PBE gives Al1 C2 Fe6 In1 in Fm-3m, no. 225 (remark: another spin order may be lower) a magnetic moment of 6.25 μB per formula unit.
PBE gives MnFeCo2Ni4 in Pmm2 (remark: another spin order may be lower) a total spin moment per formula unit of 11.58 μB.
PBEsol gives NdRuAsO in P4/nmm (remark: other calculations of this phase find no net moment) a net moment of 3.04 μB/formula unit.
PBE gives Cd1 Ni1 O2 in Pmmm, no. 47 a net moment per formula unit of 0.00 μB.
r2SCAN gives YSc6Hf2 in P-6m2 a total magnetic moment of 0.70 μB/formula unit.
HSE06 predicts that Nd1 Pd2 Sn2 in I4/mmm, no. 139 (remark: doubtful: the run may have ended in a false, metastable or unconverged electronic or spin state; another spin order may be lower) has a total spin moment of 3.76 μB per formula unit.
r2SCAN predicts that O5 Ru1 Sr1 in P6_422, no. 181 (remark: the magnetic order is undecided) has a total magnetic moment of 0.33 μB/formula unit.
r2SCAN+rVV10 gives Be2 C2 Si1 in P-4m2, no. 115 a magnetic moment of 0.00 μB/formula unit.
r2SCAN gives SmOsSi3 in I4mm (remark: 4f moments left out) a net moment of 0.00 μB/formula unit.
PBEsol gives O5 V2 in Fdd2, no. 43 a total magnetic moment per formula unit of 0.00 μB.
PBEsol predicts that VPbO2 in R-3m (remark: another spin order may be lower) has a net magnetic moment of 1.77 μB per formula unit.
PBEsol predicts that VNiSi in F-43m (remark: another spin order may be lower) has a net moment per formula unit of 0.88 μB.